crystal & space group & functional & separation between the STH level and the top of the valence band [eV] & self-trapping energy of the hole polaron [eV] \\
\hline
Zr3SiO8 & I-42m & r2SCAN & 1.40 & 0.48 \\